compound, space group, system, functional, result
C3H3F3NNaO3S, Pnma, -, r2SCAN+rVV10, vibrational free energy (50 K) 139 meV/atom; vibrational free energy (100 K) 136 meV/atom; vibrational free energy (200 K) 125 meV/atom; vibrational free energy (298 K) 108 meV/atom; vibrational free energy (600 K) 28 meV/atom; vibrational free energy (1000 K) -123 meV/atom
orthorhombic Ca3In2O6, No. 26, -, r2SCAN, theoretical non-polar reference's band gap 2.73 eV
orthorhombic MgCoCu, No. 74, -, r2SCAN+SOC, "orbital moments (spins along b, Co) 0.079 μB"
cubic Co3Ga, No. 225, "double counting: fixed, bands: pbesol, kelvin: 600", PBEsol+DMFT at 600 K with a fixed double counting, "magnetic ions' share of the states at the poorer edge of the gap by DMFT, taken as 0 if there is no gap or a wide band sets it 0.00 %"